Simulation summary

Calculations on Ca1 Mn1 N2 (space group R-3m, #166) with DFT-PBE yield a total magnetic moment of 0.00 μB per formula unit.
Calculations on Bi4 Gd1 La3 Pt4 (space group P-43m, #215) with PW91+U (remark: another spin order may be lower) yield a magnetic moment of 7.03 μB per formula unit.
With revTPSS, we obtain for perovskite YTiO3 (space group Pnma) a magnetic moment of 1.0 μB per formula unit.
With r2SCAN+U+rVV10, we obtain for Cl6 Na1 Tl2 V1 (space group C2/m, #12) a magnetic moment of 0.00 μB/formula unit.
Calculations on Au2 Ba1 Ge1 Se4 (space group I222, #23) with DFT-HSE06 yield a net moment per formula unit of 0.00 μB.
Calculations on La2 Mn1 Ni1 O6 (space group P6_3/mmc, #194) with r2SCAN+rVV10 yield a M_tot per f.u. of 0.00 Bohr magnetons.
With rev-vdW-DF2, we obtain for Cs1 Cu1 S1 (space group Cmcm, #63) a total magnetic moment per formula unit of 0.00 μB.
Calculations on BeMn3Se4 (space group Cm) with DFT-HSE06 yield a total magnetic moment per formula unit of 0.00 μB.
Calculations on B4 Co3 Ni1 (space group Pm, #6) with DFT-r2SCAN yield a M_tot per f.u. of 0.00 Bohr magnetons.
With vdW-DF2, we obtain for NaCrSi2O6 (space group C2/c) (remark: in its own antiferromagnetic order) a magnetic moment of 0.00 μB/formula unit.
With DFT-HSE06, we obtain for Li3 Mn1 Pt4 (space group Pmmm, #47) (remark: another spin order may be lower) a magnetic moment per formula unit of 4.71 μB.
Calculations on Ca2Pd2O5 (space group Pm) with DFT-r2SCAN yield a net magnetic moment of 0.00 μB/formula unit.